First-principles data

Compound & Symmetry & Functional & Remark & Result \\
\hline
tetragonal PtS & - & PBEsol & - & unit cell volume 73.06 Å³; number of atoms in the cell 4 \\
W₃Nb₂C₂N₃ & No. 156 & SOGGA11 & - & unit-cell volume 105.2 Å³; number of formula units Z 1 \\
Ba₂Tl₂O₅ & No. 9 & r²SCAN & - & cell volume V 661.0 Å³; number of formula units Z 4; volume per atom 18.36 Å³ \\
Si4Sn3Ge & Pm-3m & PBEsol & - & unit cell volume 165.9 Å³; number of atoms in the cell 8 \\
Al₃O₄ & No. 1 & r²SCAN & - & cell volume (Z = 11) 728.4 Å³; volume per atom 9.460 Å³ \\
V₃As₂Se₃ & No. 11 & HSE06+D3 & - & cell volume 591.4 Å³; number of atoms in the cell 32 \\
Sr2AlNbO6 & Fm-3m & r²SCAN & - & unit cell volume (40 atoms) 472.4 Å³; volume per atom 11.81 Å³ \\
Rh₂Fe₄O₉ & No. 165 & r²SCAN & - & cell volume V (Z = 2) 305.7 Å³; volume per atom 10.19 Å³ \\
wurtzite SnC & - & PET-OMat-S (machine-learned potential) & - & volume of the conventional unit cell (Z = 2) 65.55 Å³ \\
GeAsTe₃ & No. 11 & r²SCAN+rVV10 & - & volume of the conventional unit cell (Z = 2) 286.5 Å³; volume per atom 28.65 Å³ \\
Bi₂MgSr & No. 139 & r²SCAN+rVV10 & - & unit-cell volume (Z = 4) 505.3 Å³; volume per atom 31.58 Å³ \\
AuBr & Cmcm & r²SCAN+D4 & - & unit cell volume 233.6 Å³; number of formula units Z 4 \\
PbCdAgNaO₄ & No. 82 & r²SCAN & - & unit cell volume 268.5 Å³; number of atoms in the cell 16; volume per atom 16.78 Å³ \\
CdZnS2 & R-3m & LDA & - & cell volume (hexagonal axes) 207.8 Å³; number of formula units Z 3; volume per atom 17.32 Å³ \\
FeB-type TiB & - & r²SCAN & - & unit cell volume (8 atoms) 84.74 Å³ \\
Ga₄In₂PAs₅ & No. 6 & PET-MAD-S 1.6 (machine-learned potential) & - & unit-cell volume 290.3 Å³; number of formula units Z 1 \\
Mo₆AgTe₆ & No. 12 & PBE & - & unit cell volume 716.3 Å³; number of formula units Z 2; volume per atom 27.55 Å³ \\
Ti2HgCBi2 & P63/mmc & r²SCAN & - & volume of the conventional unit cell 257.8 Å³; number of atoms in the cell 12 \\
Ga2O2(SeO3) & P-1 & r²SCAN+rVV10 & - & unit cell volume (Z = 4) 402.2 Å³ \\
ordered Ta₂.₅Nb₁.₅Au & No. 38 & BEEF-vdW & - & unit cell volume (20 atoms) 364.4 Å³; volume per atom 18.22 Å³ \\
YCoRh2C & P4/mmm & r²SCAN & - & unit cell volume 67.85 Å³; number of atoms in the cell 5 \\
Zn₃Pt₄ScLa₂ & No. 115 & r²SCAN & - & cell volume 198.9 Å³; number of atoms in the cell 10 \\
Ni₂Ba & No. 11 & r²SCAN & - & volume of the unit cell 170.2 Å³; number of formula units Z 2 \\
Pt₆FeMn & No. 123 & CHGNet 0.3.0 (machine-learned potential) & - & volume of the unit cell (8 atoms) 119.9 Å³ \\
Ga₂NAs & No. 6 & PET-OMat-S (machine-learned potential) & - & unit cell volume (Z = 4) 275.9 Å³ \\
Ni2PtAl3 & Cmmm & r²SCAN & - & unit cell volume 152.4 Å³; number of formula units Z 2 \\
VFe₂O₄ & No. 12 & r²SCAN+U & - & unit cell volume (Z = 4) 303.8 Å³ \\
KNa2P & Pmmn & PET-OMAD-S (machine-learned potential) & - & unit cell volume (8 atoms) 221.2 Å³ \\
TaN & P-62m & SOGGA & - & unit-cell volume (6 atoms) 67.01 Å³ \\
AlLaSi & No. 119 & r²SCAN & - & conventional cell volume (12 atoms) 276.4 Å³ \\
Pd₂ThH₂ & No. 191 & SevenNet-0 (machine-learned potential) & doubtful: it relaxed to a cell whose proportions differ from the given one's by over 8% & cell volume 67.71 Å³; number of atoms in the cell 5 \\
HgPb₅Se₄Te₂ & No. 187 & PBEsol & - & unit cell volume 431.4 Å³; number of atoms in the cell 12 \\